Calculated properties

Fe4Co3PtB4 (Amm2) by DFT-PBEsol => unit cell volume (24 atoms) 216.4 Å³